Calculations on ZnAlON [Pmc21] with DFT (r2SCAN) yield a formation energy of -1.7 eV per atom. With r2SCAN+rVV10, we obtain for Hg2CdTe2S [I-4m2] a formation energy of -0.3 eV per atom. Calculations on CdGeRu$_3$Si [I4/mmm, tetragonal] with PET-OMat-S (machine-learned potential) yield a formation energy of -0.2 eV per atom. Calculations on InGaPSb [R3m] with DFT (LDA) yield a formation energy of -0.1 eV per atom. Calculations on FeB [Cmcm] with DFT (PBEsol) yield a formation energy of -0.4 eV per atom. Experiment gives FeB (orthorhombic, Pnma) a formation enthalpy of -71.1 kJ/mol, or -0.368 eV/atom (298.15 K). With DFT (PBE), we obtain for Ba$_2$CuO$_6$Te [C2/m, monoclinic] (remark: it relaxed far from the starting structure) a formation energy of -1.8 eV per atom. Calculations on Sr<sub>2</sub>PdAg<sub>3</sub>Ga<sub>4</sub> [P-4m2] with DFT (r2SCAN) yield a formation energy of -0.4 eV per atom. Calculations on ZnCr<sub>4</sub>N<sub>5</sub> [I4/m] with DFT (r2SCAN) yield a formation energy of -0.6 eV per atom. Calculations on Ta<sub>6</sub>InSb [Pm-3] with DFT (PBEsol) yield a formation energy of 0.0 eV per atom. With DFT (r2SCAN), we obtain for Zr6AlGe [P21/m] a formation energy of -0.3 eV per atom. With r2SCAN+rVV10, we obtain for KSiB<sub>3</sub> [R-3m] a formation energy of -0.1 eV per atom. Calculations on Cu<sub>24</sub>RhTi<sub>3</sub>Mo<sub>4</sub>Se<sub>32</sub> [I-42m] with DFT (r2SCAN) yield a formation energy of -0.5 eV per atom. Calculations on Nb<sub>2</sub>SiO<sub>7</sub> [P2<sub>1</sub>] (no spin) with r2SCAN+rVV10 yield a formation energy of -2.9 eV per atom. With hybrid DFT (HSE06), we obtain for CaMgS<sub>2</sub> [P4/mmm] (remark: doubtful: it includes the strain energy of another functional's geometry) a formation energy of -1.8 eV per atom. With DFT (r2SCAN), we obtain for NaCu<sub>2</sub>Te<sub>2</sub> [P-3m1] a formation energy of -0.4 eV per atom. Calculations on antimony sulfobromide [Pnma] with MS2 yield a formation energy of -0.5 eV per atom.